Computed values

Mn2Al3Si in Fd-3m by r2SCAN => logarithmic volume derivative of the magnetic moment 1.83, B 107 GPa
hafnium zirconium titanium selenide (HfZrTi2Se8), freestanding sheet, in-plane uniaxial ε = +1%, ⊥ shortest lattice translation by GW (G₀W₀@r²SCAN) => calculated direct gap Eg,dir 1.002 eV